First-principles data

formula, space group, functional, result
MgLa2TaO6, R-3, PBEsol, cell volume (hexagonal axes) 375.3 Å³; number of atoms in the cell 30; volume per atom 12.51 Å³
Cu2NbV3(PO4)6, P1, r2SCAN+U, cell volume 459.0 Å³; number of atoms in the cell 36